| compound | space group | method | result |
|---|---|---|---|
| CoCrSe4 | P2/m | r2SCAN+rVV10 | unit-cell volume (6 atoms) 114.3 Å³; volume per atom 19.05 Å³ |
| LiHfON | P4/mmm | r2SCAN meta-GGA | unit-cell volume 40.92 Å³; number of atoms in the cell 4; volume per atom 10.23 Å³ |
| MnCoBi | Pnma | DFT (PBEsol) | unit-cell volume 201.4 Å³; number of formula units Z 4 |
| Ag3BiRu2(SO4)6 | C2 | r2SCAN+U | unit-cell volume 966.2 Å³; number of formula units Z 2 |
| Ca2RhPdGa | Imm2 | GAM | unit-cell volume 224.4 Å³; number of atoms in the cell 10; volume per atom 22.44 Å³ |
| CdSiBi2 | I-42d | r2SCAN+SOC | unit-cell volume 543.4 Å³; number of formula units Z 4; volume per atom 33.97 Å³ |
| Ga6Sb5Bi | P-4m2 | DFT (PBE) | unit-cell volume 366.7 Å³; number of atoms in the cell 12 |
| Cs2W3O9(TeO3) | P6_3 | revTPSS | unit-cell volume 592.2 Å³; number of formula units Z 2 |
| pyrite-type RuS2 | Pa-3 | DFT-LDA | unit-cell volume 170.9 Å³; number of atoms in the cell 12 |
| C18H12N2S2 | P-1 | HSE06+D3(BJ) | unit-cell volume 355.3 Å³; number of atoms in the cell 34 |
| NF3 | P-3 | r2SCAN+rVV10 | unit-cell volume 107.2 Å³; number of formula units Z 2 |
| HgAlSCl | P3m1 | DFT-LDA | unit-cell volume (4 atoms) 95.07 Å³ |
| Re3NCl6 | P-1 | r2SCAN+rVV10 | unit-cell volume (Z = 2) 475.8 Å³ |
| MgHgSi2P4 | I-4 | r2SCAN meta-GGA | unit-cell volume 334.9 Å³; number of atoms in the cell 16; volume per atom 20.93 Å³ |
| WPCl | P-6m2 | PBE+D3(BJ) | unit-cell volume (Z = 2) 101.3 Å³; volume per atom 16.89 Å³ |
| CuNiZn2 | P4/mmm | DFT (PBEsol) | unit-cell volume (Z = 1) 47.47 Å³ |
| Ni3AlS4 | I-42m | MACE-MPA-0 (machine-learned potential) | unit-cell volume (Z = 2) 272.2 Å³; volume per atom 17.01 Å³ |
| Y2ScAlN4 | Cmmm | PET-OMAD-S (machine-learned potential) | unit-cell volume 197.8 Å³; number of atoms in the cell 16 |
| In3GaP4 | Pm | DFT-LDA | unit-cell volume 188.2 Å³; number of formula units Z 1 |
| Ni2Al2Si3 | I4/mmm | r2SCAN meta-GGA | unit-cell volume 398.4 Å³; number of atoms in the cell 28; volume per atom 14.23 Å³ |
| CuRu4 | C2/m | PET-OMAD-S (machine-learned potential) | unit-cell volume 130.7 Å³; number of formula units Z 2 |
| KLaHf2O6 | P4/mmm | r2SCAN meta-GGA | unit-cell volume (10 atoms) 137.0 Å³ |
| Ba4GeBr4 | P-1 | r2SCAN meta-GGA | unit-cell volume 395.4 Å³; number of formula units Z 1 |
| Cu2Ge2STe3 | R3m | r2SCAN meta-GGA | unit-cell volume (hexagonal axes) 514.5 Å³; number of atoms in the cell 24; volume per atom 21.44 Å³ |
| LaRh2NiB | P4/mmm | optB88-vdW | unit-cell volume (5 atoms) 75.59 Å³ |
| Co3Al3Si | R-3m | HSE06 hybrid DFT | unit-cell volume (hexagonal axes, Z = 3) 259.0 Å³ |
| Li3Ni4F18 | R3 | r2SCAN+U | unit-cell volume (hexagonal axes, 75 atoms) 779.2 Å³ |
| Pd3CuZn12 | P4/mmm | r2SCAN meta-GGA | unit-cell volume (Z = 1) 218.9 Å³; volume per atom 13.68 Å³ |
| LiAgFeF6 | C2/c | r2SCAN meta-GGA | unit-cell volume (36 atoms) 434.5 Å³; volume per atom 12.07 Å³ |
| ZrPtPb | F-43m | r2SCAN meta-GGA | unit-cell volume (12 atoms) 270.1 Å³ |
| Cu2AuIn2 | P3m1 | DFT (PBEsol) | unit-cell volume 87.01 Å³; number of formula units Z 1 |
| C18H16O3 | P-1 | r2SCAN+rVV10 | unit-cell volume 674.1 Å³; number of formula units Z 2 |